Computed values

- Ba3ZrSn2O9 [P-3m1]: r2SCAN 1D u_rms(Ba) at 0 K 0.035 Å, 1D u_rms(Zr) at 0 K 0.031 Å, 1D u_rms(Sn) at 0 K 0.028 Å, 1D u_rms(O) at 0 K 0.060 Å
- LuO8RbS2 [#13]: r2SCAN 1D u_rms(Rb) at 0 K 0.053 Å, 1D u_rms(Lu) at 0 K 0.032 Å, 1D u_rms(S) at 0 K 0.042 Å, 1D u_rms(O) at 0 K 0.062 Å
- CCaO5Te [#61]: r2SCAN 1D u_rms(Ca) at 0 K 0.049 Å, 1D u_rms(C) at 0 K 0.053 Å, 1D u_rms(Te) at 0 K 0.035 Å, 1D u_rms(O) at 0 K 0.062 Å
- Sr5Bi3F [I4/mcm]: r²SCAN+rVV10 1D u_rms(Sr) at 0 K 0.048 Å, 1D u_rms(Bi) at 0 K 0.037 Å, 1D u_rms(F) at 0 K 0.065 Å
- Ba10Bi4O3 [#139]: r²SCAN+rVV10 1D u_rms(Ba) at 0 K 0.044 Å, 1D u_rms(Bi) at 0 K 0.038 Å, 1D u_rms(O) at 0 K 0.071 Å
- MgPt2Sb2Zr [#122]: r2SCAN 1D u_rms(Mg) at 0 K 0.057 Å, 1D u_rms(Zr) at 0 K 0.033 Å, 1D u_rms(Pt) at 0 K 0.030 Å, 1D u_rms(Sb) at 0 K 0.033 Å
- ordered TiGe0.25Si0.75 [#11]: r2SCAN 1D u_rms(Ti) at 0 K 0.040 Å, 1D u_rms(Ge) at 0 K 0.036 Å, 1D u_rms(Si) at 0 K 0.045 Å
- ordered NiGe0.5Si0.5 [#11]: r2SCAN 1D u_rms(Ni) at 0 K 0.041 Å, 1D u_rms(Ge) at 0 K 0.039 Å, 1D u_rms(Si) at 0 K 0.047 Å